Task: estimate the r2SCAN result for Ge8S3Se4Te (R3m).
Answer: lowest zone-center optical phonon frequency (negative if imaginary) 24.94 cm⁻¹, orientation-averaged phonon thermal conductivity at 300 K 1.366 W m-1 K-1, κ$_L$ (⊥ c, 300 K) 1.734 W m-1 K-1, c-axis component of the lattice thermal conductivity tensor at 300 K 0.631 W m-1 K-1 and average κ$_L$ at 300 K (isotopically pure) 1.375 W m-1 K-1